PbHfS3 [Pnma] by r2SCAN → total moment μ_tot 0.00 μB per formula unit
Ba2Nb4O7 [I4/mmm] by PBEsol → total moment μ_tot 0.00 μB per formula unit